Calculated properties

BaTiN2 (space group P4/nmm, #129) | HSE06 hybrid DFT | energy of formation -1.38 eV/atom